orthorhombic RbTlPtO2 (Imm2) by DFT-HSE06 => computed least direct gap 1.73 eV, density 9.20 g/cm³